First-principles data

Calculations on ZnGaSb2 in I-42d with DFT-HSE06 yield a calculated band gap of 0.00 eV. Calculations on tetragonal HfPd$_{4}$Zn$_{2}$Sn in P4/mmm, No. 123 with DFT-r2SCAN yield a nearest neighbours (Pd–Sn) of 2.74 Å, a nearest neighbours (Pd–Zn) of 2.74 Å and a nearest neighbours (Hf–Pd) of 2.76 Å. Calculations on tetragonal La$_{2}$InO$_{2}$ in I4/mmm, No. 139 with DFT-HSE06 yield a calculated band gap of 0.14 eV. Calculations on Sc3Rh2Al in P4/mmm with DFT-r2SCAN yield a reflectance (450 nm) of 43 %, a reflectance (550 nm) of 48 %, a reflectance (633 nm) of 53 % and a reflectance (650 nm) of 54 %. With DFT-r2SCAN, we obtain for rhombohedral LaCo$_{2}$Cu in R$\bar{3}$m, No. 166 a volume of 18.3 Å³/atom. Calculations on hexagonal Fe$_{6}$ZnGe$_{6}$ in P6/mmm, No. 191 with DFT-r2SCAN yield an absorption of a small sphere in water (400 to 700 nm) of 11 μm²/μm³ and an absorption of a small sphere in water (700 to 1350 nm) of 3.8 μm²/μm³. Calculations on monoclinic CuCrP$_{2}$S$_{6}$ in C2, No. 5 with r2SCAN+rVV10 yield a barrier to sliding of 1.30 meV/Å² and a barrier to sliding, at the harder gap if there are two of 1.30 meV/Å². Calculations on SrZn2Al2 in I4/mmm with DFT-r2SCAN yield a colour CIELAB (L*) of 80, a colour CIELAB (a*) of -2, a colour CIELAB (b*) of -1 and a colour CIELAB (C*) of 2. Calculations on BaMn3(P2O7)2 in P21/c with r2SCAN+U yield a rms displacement along one axis at 0 K (Ba) of 0.039 Å, a rms displacement along one axis at 0 K (Mn) of 0.045 Å, a rms displacement along one axis at 0 K (P) of 0.041 Å and a rms displacement along one axis at 0 K (O) of 0.059 Å. With DFT-r2SCAN, we obtain for tetragonal Sc$_{2}$ZrAg in P4/mmm, No. 123 a field gradient Vzz (Sc) of -0.46 ×10²¹ V/m², a field gradient's asymmetry (Sc) of 0.00, a quadrupole coupling size (Sc) of 2.44 MHz, a highest NQR line (Sc) of 0.522 MHz, a field gradient Vzz (Zr) of 1.12 ×10²¹ V/m² and a field gradient's asymmetry (Zr) of 0.00. With MACE-MPA-0 (machine-learned potential), we obtain for rhombohedral KIrTe$_{2}$ in R$\bar{3}$m, No. 166 a volume of 28.6 Å³/atom. Calculations on SrPbMnBr6 in P-31c with r2SCAN+U+rVV10 shifted to the HSE06 gap yield a refractive index at 589 nm (across c) of 2.07 and a refractive index at 589 nm (along c) of 2.03. With DFT-r2SCAN, we obtain for trigonal EuPdSbO$_{6}$ in P$\bar{3}$1c, No. 163 a site moments (Eu) of 6.00 μB and a site moments (O) of -0.03 μB. Calculations on the rhombohedral Bi$_{6}$TeO$_{12}$(21$\bar{3}$4) surface in R$\bar{3}$, No. 148 (outermost layer 2 O, subsurface 2 O and Bi$_{6}$TeO$_{4}$, from the bulk band edges) with DFT-HSE06 yield a surface electron affinity of 2.84 eV. With r2SCAN+rVV10, we obtain for RbAg2AuS2 in C2/m a bulk over shear modulus of 1.92, a longitudinal sound speed of 2.34 km/s, a transverse sound speed of 1.29 km/s, a mean sound speed of 1.44 km/s, a Debye temperature of 144 K and a minimum lattice thermal conductivity of 0.31 W/(m K). Calculations on tetragonal CuGa$_{3}$P$_{2}$Se$_{2}$ in P$\bar{4}$m2, No. 115 with derived from AMSET without the carriers' screening of phonons (r2SCAN's bands fitted to HSE06's, with spin-orbit coupling), and from the phonons' Boltzmann equation (r2SCAN) yield a peak figure of merit with electrons at 600 K for the lattice scaled from 300 K of 0.22.